Q: What does r²SCAN+rVV10 with HSE06 band edges give for a native Be interstitial (Beᵢ) in Cd₃BeTe₄ in I-42m (defect formation energy minimized over growth conditions) (remark: further charges may be stable)?
A: The defect formation energy at mid-gap is 2.13 eV.

Q: What does r²SCAN with HSE06 band edges give for an O-site vacancy (V_O) in BaCu₂O₂ in I4₁/amd (defect formation energy minimized over growth conditions) (remark: further charges may be stable)?
A: The defect formation energy at mid-gap is 2.32 eV.

Q: What does r²SCAN with HSE06 band edges give for a F-site vacancy (V_F) in Na₂UF₈ in I4/mmm (defect formation energy minimized over growth conditions)?
A: The defect formation energy at mid-gap is -0.35 eV.

Task: estimate the r²SCAN with HSE06 band edges result for a Se-for-S substitution (Se_S) in pyrite-type RuS₂ in Pa-3 (defect formation energy minimized over growth conditions).
Answer: defect formation energy at mid-gap 0.23 eV

Task: estimate the r²SCAN with HSE06 band edges result for a native Mg interstitial (Mgᵢ) in Mg₂Ge₃O₈ in C2/m (defect formation energy minimized over growth conditions) (remark: further charges may be stable).
Answer: defect formation energy at mid-gap 1.54 eV

Task: estimate the r²SCAN with HSE06 band edges result for a N-for-O substitution (N_O) in BiCuW₂O₈ in P-1 (2i site at (0.46, 0.3, 0.52), under the growth conditions most favorable for the defect) (remark: further charges may be stable).
Answer: defect formation energy at mid-gap 2.41 eV

Task: estimate the r²SCAN with HSE06 band edges result for a Eu-for-Y substitution (Eu_Y) in alpha-YSF in P4/nmm (defect formation energy minimized over growth conditions).
Answer: defect formation energy at mid-gap 0.36 eV

Task: estimate the r²SCAN+rVV10 with HSE06 band edges result for a Cl-for-S substitution (Cl_S) in Rb₆InP₃S₁₄ in C2/c (Wyckoff site 8f, x = 0.07, y = 0.05, z = 0.35, optimal growth conditions for forming this defect).
Answer: defect formation energy at mid-gap 1.47 eV

Task: estimate the r²SCAN+rVV10 with HSE06 band edges result for a H-site vacancy (V_H) in C₁₅H₁₅NSe₂ in P-1 (2i site at (0.05, 0.47, 0.38), in equilibrium with the host's decomposition products).
Answer: defect formation energy at mid-gap 1.47 eV

Task: estimate the r²SCAN with HSE06 band edges result for an Y-site vacancy (V_Y) in Y₆MoO₁₂ in R-3 (defect formation energy minimized over growth conditions) (remark: further charges may be stable).
Answer: defect formation energy at mid-gap 4.68 eV

Q: What does r²SCAN with HSE06 band edges give for F on O's site in UO2Cl2 in Pnma (site 4c at 0.3 0.25 0.94, in equilibrium with the phases into which the crystal would decompose) (remark: further charges may be stable)?
A: The defect formation energy at mid-gap is 0.12 eV.

Q: What does r²SCAN+rVV10 with HSE06 band edges give for a F-for-O substitution (F_O) in S₂I₂O₁₁ in P2₁/c (4e site (0.08, 0.67, 0.68), in equilibrium with the decomposition products of the host)?
A: The defect formation energy at mid-gap is 0.34 eV.